- NiAgIn₄ (P4/mmm): r²SCAN Ni 3d PDOS at E_F (states/eV/Ni atom) 0.39, Ag 4d PDOS at E_F (states/eV/Ag atom) 0.043, In 5s PDOS at E_F (states/eV/In atom) 0.063, In 5p PDOS at E_F (states/eV/In atom) 0.33
- Sr₈V₆O₁₉ (C2): r2SCAN+U shifted to the HSE06 gap calculated blueshift of the absorption onset from the bandgap 0.60 eV, direct absorption onset at α = 10 μm⁻¹ 1.92 eV, η_max of an ideal 0.5 μm thick solar cell (direct transitions only) 15.8 %